InAl$_{2}$P$_{3}$ (Imm2) / PBEsol / volume 21.9 Å³/atom